Computed values

Task: estimate the hybrid DFT (HSE06) result for ordered Mg0.2Cd0.8Te [R3m, No. 160].
Answer: computed minimum direct energy gap 1.78 eV and computed E_g (with SOC) 1.49 eV

In experiments on HgIn2Te4 (I-42m), the band gap is 0.9 eV (defect stannite, single crystal, 300 K, direct, E perpendicular to c, electroreflectance).
Task: estimate the HISS result for mercury indium telluride (HgIn2Te4) [I-42m, No. 121] (r2SCAN+rVV10 optimized structure).
Answer: computed minimum direct energy gap 1.45 eV

Measurements on Mg3Sb2 (P-3m1) find a band gap of 0.82 eV (0 K) and a density of 4.088 g/cm³ (298 K).
Q: What does r2SCANh give for cubic trimagnesium diantimonide?
A: The computed minimum direct energy gap is 2.01 eV, the computed E_g (with SOC) is 1.80 eV, the density is 3.58 g/cm3 and the ΔE vs. competing phases is -127 meV atom⁻¹.

Q: What does DFT (r2SCAN) give for SrP2TeO8 [P21/c, No. 14]?
A: The computed minimum direct energy gap is 4.81 eV and the computed E_g (with SOC) is 4.69 eV.